First-principles data

Zr2HfN4 (I-42d, #122) by r2SCAN meta-GGA → unit cell volume (Z = 4) 308.0 Å³
W12In11CuO48 (Cm, #8) by r²SCAN+U → unit cell volume (Z = 2) 1732 Å³
Pt2Lu (Fd-3m, #227) by r2SCAN meta-GGA → unit cell volume (Z = 8) 434.4 Å³
W3Ta (P4/mmm, #123) by EAM (force field) → unit cell volume (Z = 1) 65.09 Å³
AlMgScO4 (Imma, #74) by DFT-LDA → unit cell volume (Z = 4) 291.7 Å³
CsCl-type SiRu (Pm-3m) by DFT (PBE) → unit cell volume 25.32 Å³, number of atoms in the cell 2, volume per atom 12.66 Å³
Pd5MgP (P4/mmm, #123) by r2SCAN meta-GGA → unit cell volume (Z = 1) 105.5 Å³
SbTeI (antimony telluride iodide) (P21/c, #14) by r²SCAN+D3(BJ) → unit cell volume (12 atoms) 454.2 Å³
B2 CuPd by PET-OMat-S (machine-learned potential) → unit cell volume 27.24 Å³, number of atoms in the cell 2
Ru2SrBaO6 (Amm2, #38) by MACE-MPA-0 (machine-learned potential) → unit cell volume 263.8 Å³, number of formula units Z 2
V3Mn3YGe6 (P6mm, #183) by r2SCAN meta-GGA (remark: doubtful) → unit cell volume 196.0 Å³, number of atoms in the cell 13
Pb3InPd2 (Fmm2, #42) by DFT (PBEsol) → unit cell volume 531.1 Å³, number of atoms in the cell 24
AlScYN3 (Cm, #8) by MACE-MPA-0 (machine-learned potential) → unit cell volume 288.9 Å³, number of formula units Z 4
ScLuY2O6 (P-6m2, #187) by HSE06 hybrid DFT → unit cell volume 140.6 Å³, number of formula units Z 1, volume per atom 14.06 Å³
La2PdN2 (I4/mmm) by r2SCAN meta-GGA → unit cell volume (10 atoms) 179.0 Å³
gamma-TaNO by CHGNet 0.3.0+D3(BJ) (machine-learned potential) → unit cell volume (24 atoms) 324.8 Å³